Computed values

* orthorhombic Pt2Cu5Ga (Pbam): DFT-r2SCAN ⟨ε_2^inter⟩ (800–2500 nm) 53
* monoclinic BaFe2Cl8 (C2/c): DFT-HSE06 largest sphere-integrated Fe moment magnitude 3.94 μB, largest sphere-integrated Cl moment magnitude 0.15 μB
* Ba4CeMn3O12 (R-3m): r2SCAN+U largest spin magnetic moment in an atom-centered sphere 2.55 μB
* trigonal Be4Zn2Se5Te (P3m1): PET-OMat-S (machine-learned potential) K_0 62 GPa